First-principles data

| compound | space group | theory | resistivity times mean free path along worst axis [×10⁻¹⁶ Ω m²] |
|---|---|---|---|
| tetragonal Al2BaNi2 | P4/nmm | r2SCAN | 35.9 |
| monoclinic AgAl6Ga2 | C2/c | r2SCAN | 13.5 |